DFT results

At the EV93 level, AlGaNb2O8 [No. 8] shows a direction-averaged optical dielectric constant of 4.214 and a zero-frequency electronic refractive index (directional average) of 2.053.